Simulation summary

Q: What does r2SCAN+rVV10 give for ordered CaTe0.5Se0.5 (R-3m)?
A: The Ca-projected mean phonon frequency is 168 1/cm, the Te-projected mean phonon frequency is 99 1/cm and the Se-projected mean phonon frequency is 122 1/cm.

Task: estimate the r²SCAN result for Mg3MoO6 (R-3).
Answer: Mg-projected mean phonon frequency 303 1/cm, Mo-projected mean phonon frequency 258 1/cm and O-projected mean phonon frequency 442 1/cm

Task: estimate the r2SCAN+rVV10 result for gallium arsenide (P4_2/mnm).
Answer: Ga-projected mean phonon frequency 174 1/cm and As-projected mean phonon frequency 183 1/cm

Task: estimate the r2SCAN+U result for V2SrF6 (P-31m).
Answer: Sr-projected mean phonon frequency 138 1/cm, V-projected mean phonon frequency 258 1/cm and F-projected mean phonon frequency 276 1/cm